{"formula": "orthorhombic Ga2Te5", "sg": "Cmc21", "xc": "r2SCAN+rVV10 and r2SCAN", "maximum longitudinal piezoelectric coefficient e33* [C m⁻²]": 0.96, "longitudinal d_max [pC/N]": 66.7, "highest shear-mode piezoelectric charge coefficient [pC/N]": 171, "magnitude of the hydrostatic piezoelectric strain constant [pC/N]": 4.4, "longitudinal g_max [mV m/N]": 123, "maximum k_t² [%]": 5.1}
{"formula": "SrCaGa4O8", "sg": "Imm2", "xc": "DFT-r2SCAN", "maximum longitudinal piezoelectric coefficient e33* [C m⁻²]": 1.35, "longitudinal d_max [pC/N]": 12.1, "highest shear-mode piezoelectric charge coefficient [pC/N]": 15.1, "magnitude of the hydrostatic piezoelectric strain constant [pC/N]": 3.3, "longitudinal g_max [mV m/N]": 111, "maximum k_t² [%]": 11.1}
{"formula": "cubic RuFeTiGe", "sg": "F-43m", "xc": "DFT-r2SCAN", "maximum longitudinal piezoelectric coefficient e33* [C m⁻²]": 0.11, "longitudinal d_max [pC/N]": 0.4, "highest shear-mode piezoelectric charge coefficient [pC/N]": 0.8, "magnitude of the hydrostatic piezoelectric strain constant [pC/N]": 0.0, "longitudinal g_max [mV m/N]": 0.9, "maximum k_t² [%]": 0.0}
{"formula": "tetragonal La3Ge6N11", "sg": "P4bm", "xc": "DFT-r2SCAN", "maximum longitudinal piezoelectric coefficient e33* [C m⁻²]": 1.30, "longitudinal d_max [pC/N]": 5.9, "highest shear-mode piezoelectric charge coefficient [pC/N]": 9.7, "magnitude of the hydrostatic piezoelectric strain constant [pC/N]": 6.8, "longitudinal g_max [mV m/N]": 47.9, "maximum k_t² [%]": 6.5}